At the r2SCAN+U level, Ba2NiTe4O10Cl2 (P-1) shows a S_vib(50 K) of 63 J/(mol K), a S_vib(100 K) of 175 J/(mol K), a S_vib(200 K) of 365 J/(mol K), a S_vib(298 K) of 509 J/(mol K), a S_vib(600 K) of 806 J/(mol K) and a S_vib(1000 K) of 1037 J/(mol K).

At the r2SCAN level, Tl₂PbCu(NO₂)₆ (Fmmm, no. 69) shows a S_vib(50 K) of 114 J/(mol K), a S_vib(100 K) of 262 J/(mol K), a S_vib(200 K) of 480 J/(mol K), a S_vib(298 K) of 629 J/(mol K), a S_vib(600 K) of 935 J/(mol K) and a S_vib(1000 K) of 1188 J/(mol K).

According to r2SCAN, YScAg₆ (C2/m, no. 12) has an energy above the hull (EAH) of 57 meV/atom, an atomization energy per atom of 3.36 eV atom⁻¹, a N(E_F) of 0.47 per eV per atom, a bare Sommerfeld coefficient of 8.80 mJ/(mol K²) and a ρ of 8.48 g/cm^3.

At the r2SCAN level, Zr₂Al₄C₅ (R3̄m, no. 166) shows a gravimetric heat capacity (T = 300 K) of 0.559 J/(g K) and a C_el of 1 J/(mol K).

According to r2SCAN, MgNbMn₄ (F4̄3m, no. 216) has an energy above the hull (EAH) of 109 meV/atom, an atomization energy per atom of 3.42 eV atom⁻¹, a N(E_F) of 0.58 per eV per atom, a bare Sommerfeld coefficient of 8.22 mJ/(mol K²) and a ρ of 6.42 g/cm^3.

At the r2SCAN level, Zr2TiNi3PdAs4 (Pm) shows an energy above the hull (EAH) of 42 meV/atom, an atomization energy per atom of 4.97 eV atom⁻¹, a N(E_F) of 0.21 per eV per atom, a bare Sommerfeld coefficient of 5.4 mJ/(mol K²) and a ρ of 7.61 g/cm^3.

According to r2SCAN, CsCl-type LaHg (Pm-3m) has a S_vib(50 K) of 33.0 J/(mol K), a S_vib(100 K) of 62.4 J/(mol K), a S_vib(200 K) of 95.6 J/(mol K), a S_vib(298 K) of 115.2 J/(mol K), a S_vib(600 K) of 149.8 J/(mol K) and a S_vib(1000 K) of 175.4 J/(mol K).

According to r2SCAN, Sc₄SiCBi (Cmcm, no. 63) has an energy above the hull (EAH) of 38 meV/atom, an atomization energy per atom of 5.16 eV atom⁻¹, a N(E_F) of 0.69 per eV per atom, a bare Sommerfeld coefficient of 11.41 mJ/(mol K²), a ρ of 5.01 g/cm^3 and a ΔE_f with SOC of -0.767 eV atom⁻¹.

At the r2SCAN level, Mg₃Ni₂₀P₆ (Fm3̄m, no. 225) shows an energy above the hull (EAH) of 0.0 meV/atom, an atomization energy per atom of 4.56 eV atom⁻¹, a N(E_F) of 0.17 per eV per atom, a bare Sommerfeld coefficient of 11.9 mJ/(mol K²) and a ρ of 7.15 g/cm^3.

At the r2SCAN level, alpha-dibismuth trimolybdenum dodecaoxide (Bi2Mo3O12) shows a heat capacity C_v at 50 K of 76 J/(mol K), a heat capacity C_v at 100 K of 160 J/(mol K), a heat capacity C_v at 200 K of 264 J/(mol K), a heat capacity C_v at 298 K of 320 J/(mol K), a heat capacity C_v at 600 K of 388 J/(mol K) and a heat capacity C_v at 1000 K of 410 J/(mol K).

According to r2SCAN, Sc₂FeIr₅B₂ (P4/mbm, no. 127) has an energy above the hull (EAH) of 0.0 meV/atom, an atomization energy per atom of 6.89 eV atom⁻¹, a N(E_F) of 0.24 per eV per atom, a bare Sommerfeld coefficient of 5.7 mJ/(mol K²), a ρ of 14.11 g/cm^3 and a ΔE_f with SOC of -0.795 eV atom⁻¹.

At the r2SCAN level, Na₃LiSb₂S₆ (C2/m, no. 12) shows an energy above the hull (EAH) of 54 meV/atom, an atomization energy per atom of 3.16 eV atom⁻¹, a N(E_F) of 0.45 per eV per atom, a bare Sommerfeld coefficient of 12.6 mJ/(mol K²), a ρ of 3.39 g/cm^3 and a ΔE_f with SOC of -0.849 eV atom⁻¹.

According to r2SCAN, Ba5CaMg6 (Immm) has an energy above the hull (EAH) of 36 meV/atom, an atomization energy per atom of 1.92 eV atom⁻¹, a N(E_F) of 0.85 per eV per atom, a bare Sommerfeld coefficient of 24.1 mJ/(mol K²) and a ρ of 3.02 g/cm^3.

At the r2SCAN level, MnRh₅Pt₂ (I4/mmm, no. 139) shows an energy above the hull (EAH) of 91 meV/atom, an atomization energy per atom of 5.36 eV atom⁻¹, a N(E_F) of 1.21 per eV per atom, a bare Sommerfeld coefficient of 22.80 mJ/(mol K²), a ρ of 14.14 g/cm^3 and a ΔE_f with SOC of -0.136 eV atom⁻¹.

According to PBEsol+DMFT, a (110) slab of CoNi₃Al₃ (Imm2, no. 44) (film 10.5 angstroms in thickness) has a Sommerfeld coefficient of 28.861 mJ/(mol K²).

At the r2SCAN+rVV10 level, amorphous La61Al39 oxynitride with 15% N (remark: a learned potential made the glass) shows a S_vib(300 K) of 2.65 k_B per atom and a zero point energy E_ZP of 64.7 meV/atom.